First-principles data

| Formula | Symmetry | Theory | Result |
|---|---|---|---|
| C4H6N10 | P21/c | r²SCAN+SOC | valence spin splitting 0.00 meV; valence spin splitting coefficient α 0.00 eV Å; conduction spin splitting 0.00 meV; conduction spin splitting coefficient α 0.00 eV Å |
| Rb3Ag3P2 (rubidium silver phosphide) | R-3m, rhombohedral | r²SCAN+SOC | valence spin splitting 0.00 meV; valence spin splitting coefficient α 0.00 eV Å; conduction spin splitting 0.00 meV; conduction spin splitting coefficient α 0.00 eV Å |
| SbCl5 | P63/mmc | r²SCAN+SOC | valence spin splitting 0.00 meV; valence spin splitting coefficient α 0.00 eV Å; conduction spin splitting 0.00 meV; conduction spin splitting coefficient α 0.00 eV Å |
| SrIn2S4 (strontium indium sulfide) | Cmcm, orthorhombic | r²SCAN+SOC | valence spin splitting 0.00 meV; valence spin splitting coefficient α 0.00 eV Å; conduction spin splitting 0.00 meV; conduction spin splitting coefficient α 0.00 eV Å |
| RbTlSe2 (rubidium thallium selenide) | I4/mcm, tetragonal | r²SCAN+SOC | valence spin splitting 0.00 meV; valence spin splitting coefficient α 0.00 eV Å; conduction spin splitting 0.00 meV; conduction spin splitting coefficient α 0.00 eV Å |
| Pb2Se5 (lead selenide) | P1, triclinic | r²SCAN+SOC | valence spin splitting 6 meV; valence spin splitting coefficient α 0.19 eV Å; conduction spin splitting 74 meV; conduction spin splitting coefficient α 0.57 eV Å |
| Sr4Sb2O9 | P2_1/c, monoclinic | r²SCAN+SOC | valence spin splitting 0.00 meV; valence spin splitting coefficient α 0.00 eV Å; conduction spin splitting 0.00 meV; conduction spin splitting coefficient α 0.00 eV Å |
| C7H3N2O6Rb | C2/c, monoclinic | r²SCAN+SOC | valence spin splitting 0.00 meV; valence spin splitting coefficient α 0.00 eV Å; conduction spin splitting 0.00 meV; conduction spin splitting coefficient α 0.00 eV Å |
| Sr5(BO3)3F | Pnma, orthorhombic | r²SCAN+SOC | valence spin splitting 0.00 meV; valence spin splitting coefficient α 0.00 eV Å; conduction spin splitting 0.00 meV; conduction spin splitting coefficient α 0.00 eV Å |
| C6H9N3S3 | P63/m | r²SCAN+SOC | valence spin splitting 0.00 meV; valence spin splitting coefficient α 0.00 eV Å; conduction spin splitting 0.00 meV; conduction spin splitting coefficient α 0.00 eV Å |
| Ca5(PO4)3Cl | P6_3/m, hexagonal | r²SCAN+SOC | valence spin splitting 0.00 meV; valence spin splitting coefficient α 0.00 eV Å; conduction spin splitting 0.00 meV; conduction spin splitting coefficient α 0.00 eV Å |
| Sr2GeSb2 | P21/c | r²SCAN+SOC | valence spin splitting 0.00 meV; valence spin splitting coefficient α 0.00 eV Å; conduction spin splitting 0.00 meV; conduction spin splitting coefficient α 0.00 eV Å |
| KLiBr2 (potassium lithium bromide) | Cmcm, orthorhombic | r²SCAN+SOC | valence spin splitting 0.00 meV; valence spin splitting coefficient α 0.00 eV Å; conduction spin splitting 0.00 meV; conduction spin splitting coefficient α 0.00 eV Å |
| Sc2CrH6 | Fm-3m | r²SCAN+SOC | valence spin splitting 0.00 meV; valence spin splitting coefficient α 0.00 eV Å; conduction spin splitting 0.00 meV; conduction spin splitting coefficient α 0.00 eV Å |
| KCdAsO4 | R-3, rhombohedral | r²SCAN+SOC | valence spin splitting 0.00 meV; valence spin splitting coefficient α 0.00 eV Å; conduction spin splitting 0.00 meV; conduction spin splitting coefficient α 0.00 eV Å |
| C16H24CoKO10 | R3, rhombohedral | r²SCAN+SOC | valence spin splitting 4 meV; conduction spin splitting 9 meV; conduction spin splitting coefficient α 0.06 eV Å |
| SrYBO4 | P2_1/m, monoclinic | r²SCAN+SOC | valence spin splitting 0.00 meV; valence spin splitting coefficient α 0.00 eV Å; conduction spin splitting 0.00 meV; conduction spin splitting coefficient α 0.00 eV Å |
| Ra3Ti2S7 | I4/mmm | r²SCAN+SOC | valence spin splitting 0.00 meV; valence spin splitting coefficient α 0.00 eV Å; conduction spin splitting 0.00 meV; conduction spin splitting coefficient α 0.00 eV Å |
| Ca3SeF3 | R-3, rhombohedral | r²SCAN+SOC | valence spin splitting 0.00 meV; valence spin splitting coefficient α 0.00 eV Å; conduction spin splitting 0.00 meV; conduction spin splitting coefficient α 0.00 eV Å |
| Tl2PdI2Cl4 | C2/m, monoclinic | r²SCAN+SOC | valence spin splitting 0.00 meV; valence spin splitting coefficient α 0.00 eV Å; conduction spin splitting 0.00 meV; conduction spin splitting coefficient α 0.00 eV Å |
| In2ZrBr2Cl4 | C2/m | r²SCAN+SOC | valence spin splitting 0.00 meV; valence spin splitting coefficient α 0.00 eV Å; conduction spin splitting 0.00 meV; conduction spin splitting coefficient α 0.00 eV Å |
| Ba2CdUO6 | Fm-3m | r²SCAN+SOC | valence spin splitting 0.00 meV; valence spin splitting coefficient α 0.00 eV Å; conduction spin splitting 0.00 meV; conduction spin splitting coefficient α 0.00 eV Å |
| K2Sr(SO4)2 | R-3m, rhombohedral | r²SCAN+SOC | valence spin splitting 0.00 meV; valence spin splitting coefficient α 0.00 eV Å; conduction spin splitting 0.00 meV; conduction spin splitting coefficient α 0.00 eV Å |
| Mg2In2S5 (magnesium indium sulfide) | R3m, rhombohedral | r²SCAN+SOC | valence spin splitting 3 meV; conduction spin splitting 0.00 meV |
| LiVMoO6 (lithium vanadium molybdenum oxide) | Cm, monoclinic | r²SCAN+SOC | valence spin splitting 0.00 meV; conduction spin splitting 61 meV |
| K2ZrWN4 | I-4 | r²SCAN+SOC | valence spin splitting 0.00 meV; conduction spin splitting 0.00 meV |
| Hf2TiS6 (hafnium titanium sulfide) | C2/m, monoclinic | r²SCAN+SOC | valence spin splitting 0.00 meV; valence spin splitting coefficient α 0.00 eV Å; conduction spin splitting 0.00 meV; conduction spin splitting coefficient α 0.00 eV Å |
| Rb3Ti3P7S25 | P63 | r²SCAN+SOC | valence spin splitting 0.00 meV; conduction spin splitting 0.00 meV |
| Tl2CaGeBr6 | R3, rhombohedral | r²SCAN+SOC | valence spin splitting 0.00 meV; valence spin splitting coefficient α 0.06 eV Å; conduction spin splitting 14 meV; conduction spin splitting coefficient α 0.22 eV Å |
| Na2ZnGeBr6 | R3, rhombohedral | r²SCAN+SOC | valence spin splitting 3 meV; conduction spin splitting 0.00 meV |
| Ca6ThTe8 | Fm-3m | r²SCAN+SOC | valence spin splitting 0.00 meV; valence spin splitting coefficient α 0.00 eV Å; conduction split off energy 0.081 eV; conduction spin splitting 0.00 meV; conduction spin splitting coefficient α 0.00 eV Å |
| Sr2ScAlTe5 | Cmc21 | r²SCAN+SOC | valence spin splitting 0.00 meV; valence spin splitting coefficient α 0.05 eV Å; conduction spin splitting 0.00 meV; conduction spin splitting coefficient α 0.06 eV Å |